DFT results

[r2SCAN+D3(BJ)] ScBr₂I (C2/m, monoclinic), ε_biax = +1.2% in the (001) plane: directional harmonic mean hole mass ⟨1/mh*⟩⁻¹ = 0.751 m0, strain-induced change in total energy = 1.231 meV/atom, mean in-plane stress σ∥ (positive = tensile) = 0.546 GPa
[r2SCAN meta-GGA] BiTi4N2S (P-6m2): formation energy from the elements = -1.36 eV/atom
[r2SCAN meta-GGA] FeCo4Ni7 (P4/mmm): shear modulus μ = 96 GPa, modulus of elasticity = 252 GPa
[r2SCAN+U+rVV10 shifted to the HSE06 gap] LiSrMnCl6 (C2): n (λ = 589 nm, E at 35° to a) = 1.61, n(589 nm) at 37° from c = 1.86, refractive index along the b axis at 589 nm = 1.88
[r2SCAN meta-GGA] Nb2V4Fe3N3 (C2/c): maximum spin moment within an atomic sphere = 2.76 μB, ΔE (lowest non-altermagnetic order minus lowest altermagnetic order) = -142 meV per magnetic atom
[r2SCAN meta-GGA] V₁₂Rh₃Pt (Pmmm, orthorhombic): average net Bader charge per V atom = 0.70 e, average net Bader charge per Rh atom = -2.02 e, average net Bader charge per Pt atom = -2.33 e
[r2SCAN+rVV10] Cs₃RbK₂Bi₂ (P3m1, trigonal): √⟨u_c²⟩ of Cs at 298 K = 0.178 Å, rms displacement of Cs perpendicular to c at 298 K = 0.215 Å, √⟨u_c²⟩ of Rb at 298 K = 0.191 Å, rms displacement of Rb perpendicular to c at 298 K = 0.233 Å, √⟨u_c²⟩ of K at 298 K = 0.300 Å, rms displacement of K perpendicular to c at 298 K = 0.175 Å
[PBEsol+DMFT] LaCoGe (P4/nmm, tetragonal): largest persistent d-electron local moment in the paramagnet = 0.392 μB, largest equal-time local magnetic moment of any d shell = 1.464 μB, quasiparticle mass renormalisation = 1.691
[DFT (PBEsol)] Sr2ScNbO6 (Fm-3m) (remark: without LO-TO splitting): highest phonon wavenumber at q = 0 (without LO–TO splitting) = 852 cm^-1
[r2SCAN+rVV10] RbCaErBr₆ (P3̄1c, trigonal): hole effective mass in the ab plane = 11 m0, effective mass of holes in the c direction = 2.2 m0
[r2SCAN meta-GGA] Sr7Sn2Bi2 (R-3m): B0 = 27 GPa
[PET-OMat-S (machine-learned potential)] La₂VNiO₆ (R3̄, rhombohedral) (remark: not the ground state; without LO-TO splitting): highest phonon wavenumber at q = 0 (without LO–TO splitting) = 660 cm^-1